Simulation summary

At the r²SCAN level, Pd3Ni4V (I4/mmm) shows a site-averaged V spin moment ms in atom-centred spheres of 0.65 μB.